Calculated properties

CsMg$_2$RhSb$_3$O$_{11}$(OH) in P$\bar{1}$
functional: r²SCAN
remark: with most of the surface rearranged
average surface energy of the equilibrium crystal shape: 0.88 J/m2
proportion of the equilibrium particle surface occupied by the dominant facet type: 30 %
flatness of the equilibrium crystal habit: 1.03
elongation of the equilibrium crystal habit: 1.9
equilibrium crystal shape (ECS) sphericity Ψ: 0.85
ΔE$_f$ (5 nm particle): -1.708 eV atom⁻¹

CsTa26Nb4S4 in P4/mmm
functional: r²SCAN
average surface energy of the equilibrium crystal shape: 0.63 J/m2
proportion of the equilibrium particle surface occupied by the dominant facet type: 80 %
flatness of the equilibrium crystal habit: 7.21
elongation of the equilibrium crystal habit: 1
equilibrium crystal shape (ECS) sphericity Ψ: 0.52
ΔE$_f$ (5 nm particle): -0.126 eV atom⁻¹

Nb6AlBi in P4/nmm, tetragonal
functional: r²SCAN
average surface energy of the equilibrium crystal shape: 0.29 J/m2
proportion of the equilibrium particle surface occupied by the dominant facet type: 89 %
flatness of the equilibrium crystal habit: 14.83
elongation of the equilibrium crystal habit: 1
equilibrium crystal shape (ECS) sphericity Ψ: 0.36

CsGaS2-mC16 in C2/c
functional: r²SCAN
average surface energy of the equilibrium crystal shape: 0.16 J/m2
proportion of the equilibrium particle surface occupied by the dominant facet type: 40 %
flatness of the equilibrium crystal habit: 1.22
elongation of the equilibrium crystal habit: 3.34
equilibrium crystal shape (ECS) sphericity Ψ: 0.76
ΔE$_f$ (5 nm particle): -1.200 eV atom⁻¹

lithium zinc aluminum selenide LiZn$_2$AlSe$_4$ in I$\bar{4}$2m
functional: r²SCAN
average surface energy of the equilibrium crystal shape: 0.50 J/m2
proportion of the equilibrium particle surface occupied by the dominant facet type: 44 %
flatness of the equilibrium crystal habit: 1
elongation of the equilibrium crystal habit: 1.04
equilibrium crystal shape (ECS) sphericity Ψ: 0.936
ΔE$_f$ (5 nm particle): -0.962 eV atom⁻¹

CsSr$_2$LaRu$_4$Ir$_4$Si$_4$As$_4$ in P4/mmm
functional: r²SCAN
average surface energy of the equilibrium crystal shape: 0.70 J/m2
proportion of the equilibrium particle surface occupied by the dominant facet type: 67 %
flatness of the equilibrium crystal habit: 4.11
elongation of the equilibrium crystal habit: 1
equilibrium crystal shape (ECS) sphericity Ψ: 0.67
ΔE$_f$ (5 nm particle): -0.679 eV atom⁻¹